crystal, symmetry, theory, unit cell volume (hexagonal axes) [Å³], number of atoms in the cell, volume per atom [Å³]
Ti2Co3Ni, R-3m, DFT-r2SCAN, 224.3, 18, 12.46